First-principles data

DFT-r2SCAN run on LiScPdIn (F-43m) finished: reflectance (λ = 450 nm) = 46 %, reflectance (λ = 550 nm) = 42 %, reflectance (λ = 633 nm) = 52 %, reflectance (λ = 650 nm) = 52 %